intermetallic HfZrAg2Sn4 (space group No. 99) was studied in PET-OMat-S (machine-learned potential), where its cell volume V (8 atoms) equals 174.2 Å³ and its volume per atom equals 21.78 Å³.